Calculated properties

compound, symmetry, functional, result
Sn (elemental tin), I4/m, r2SCAN meta-GGA, mean Bader charge (Sn) 0.00 e
IrAu2Zn3, Cmmm, r2SCAN meta-GGA, mean Bader charge (Ir) -0.74 e; mean Bader charge (Au) -0.53 e; mean Bader charge (Zn) 0.60 e
Sc5Ir4Cu, P4/mmm, r2SCAN meta-GGA, mean Bader charge (Sc) 1.61 e; mean Bader charge (Ir) -1.71 e; mean Bader charge (Cu) -1.22 e
CaNiCuGe2, I-4m2, r2SCAN meta-GGA, mean Bader charge (Ca) 1.41 e; mean Bader charge (Ni) -0.29 e; mean Bader charge (Cu) -0.16 e; mean Bader charge (Ge) -0.48 e
SrAgGa, P-6m2, r2SCAN meta-GGA, mean Bader charge (Sr) 1.38 e; mean Bader charge (Ag) -0.82 e; mean Bader charge (Ga) -0.55 e
BaAu2Al2, I4/mmm, r2SCAN meta-GGA, mean Bader charge (Ba) 1.30 e; mean Bader charge (Au) -1.72 e; mean Bader charge (Al) 1.07 e
CaYRh4Ge4, P4/mmm, r2SCAN meta-GGA, mean Bader charge (Ca) 1.43 e; mean Bader charge (Y) 1.79 e; mean Bader charge (Rh) -0.67 e; mean Bader charge (Ge) -0.13 e
HfNi5Ge, P4/mmm, r2SCAN meta-GGA, mean Bader charge (Hf) 1.60 e; mean Bader charge (Ni) -0.33 e; mean Bader charge (Ge) 0.06 e
Nb2FeSi2, C2/m, r2SCAN meta-GGA, mean Bader charge (Nb) 1.04 e; mean Bader charge (Fe) -0.61 e; mean Bader charge (Si) -0.74 e
K5V2S6, C2/c, r²SCAN+rVV10, mean Bader charge (K) 0.82 e; mean Bader charge (V) 1.46 e; mean Bader charge (S) -1.17 e
Ni5Ga2Sn, I4/mmm, r2SCAN meta-GGA, mean Bader charge (Ni) -0.23 e; mean Bader charge (Ga) 0.32 e; mean Bader charge (Sn) 0.52 e
YZr5Zn6, Immm, r2SCAN meta-GGA, mean Bader charge (Y) 1.42 e; mean Bader charge (Zr) 1.09 e; mean Bader charge (Zn) -1.14 e
CdRuTeO6, P-31c, r2SCAN meta-GGA, mean Bader charge (Cd) 1.45 e; mean Bader charge (Ru) 1.91 e; mean Bader charge (Te) 3.31 e; mean Bader charge (O) -1.11 e
Mg3Ag4Ga2, C2/m, r2SCAN meta-GGA, mean Bader charge (Mg) 1.57 e; mean Bader charge (Ag) -0.95 e; mean Bader charge (Ga) -0.46 e
Sr3Ag2Sc2O5S2, I4/mmm, r2SCAN meta-GGA, mean Bader charge (Ag) 0.31 e; mean Bader charge (Sr) 1.58 e; mean Bader charge (Sc) 2.03 e; mean Bader charge (O) -1.45 e; mean Bader charge (S) -1.09 e
Rh4Sn3As, Pm, r2SCAN meta-GGA, mean Bader charge (Rh) -0.52 e; mean Bader charge (Sn) 0.68 e; mean Bader charge (As) 0.04 e
Hf2TaNi9, P4/mmm, r2SCAN meta-GGA, mean Bader charge (Hf) 1.63 e; mean Bader charge (Ta) 1.35 e; mean Bader charge (Ni) -0.51 e
CaTl3, Pm-3m, r2SCAN meta-GGA, mean Bader charge (Ca) 1.36 e; mean Bader charge (Tl) -0.45 e
La2Rh2Al, Immm, r2SCAN meta-GGA, mean Bader charge (La) 1.32 e; mean Bader charge (Rh) -1.79 e; mean Bader charge (Al) 0.95 e
La2YPd4Sn3, P-4m2, r2SCAN meta-GGA, mean Bader charge (La) 1.55 e; mean Bader charge (Y) 1.58 e; mean Bader charge (Pd) -1.08 e; mean Bader charge (Sn) -0.13 e
Ca5LaZn6, Cmmm, r2SCAN meta-GGA, mean Bader charge (Ca) 1.29 e; mean Bader charge (La) 1.12 e; mean Bader charge (Zn) -1.26 e
CrSbTe, P213, r2SCAN meta-GGA, mean Bader charge (Cr) 0.88 e; mean Bader charge (Sb) -0.29 e; mean Bader charge (Te) -0.59 e
Ba6PtTi5O18, P3m1, r2SCAN meta-GGA, mean Bader charge (Ba) 1.60 e; mean Bader charge (Pt) 1.55 e; mean Bader charge (Ti) 2.29 e; mean Bader charge (O) -1.26 e
Ag2In4Sn, Cm, r2SCAN meta-GGA, mean Bader charge (Ag) -0.36 e; mean Bader charge (In) 0.22 e; mean Bader charge (Sn) -0.14 e